Computed values

Formula & Space group & Method & Remark & Result \\
\hline
Ba2Y2O5 & P4/mmm & SevenNet-0 (machine-learned potential) & - & unit cell volume (Z = 1) 167.4 Å³ \\
Sc$_{2}$NiAl & P4/mmm & DFT-r2SCAN & - & unit cell volume (Z = 1) 69.97 Å³; volume per atom 17.49 Å³ \\
TaZr2S5Se & P3m1 & DFT (LDA) & - & unit cell volume (9 atoms) 182.6 Å³ \\
Nb3In & P4/mmm & DFT-PBEsol & - & unit cell volume (Z = 1) 73.39 Å³ \\
ScRhZnSn & F$\bar{4}$3m & DFT-r2SCAN & - & unit cell volume 271.8 Å³; number of atoms in the cell 16 \\
Pb2FeSbO6 & Fm-3m & MS1 & not the ground state; doubtful: the cell isn't fully relaxed & unit cell volume 501.4 Å³; number of formula units Z 4 \\
ReMoO$_{6}$ & P6/mmm & DFT-PBEsol & - & unit cell volume (Z = 3) 354.7 Å³ \\
MnSiAl$_{2}$ & I4/mmm & MACE-MPA-0 (machine-learned potential) & - & unit cell volume 103.9 Å³; number of atoms in the cell 8 \\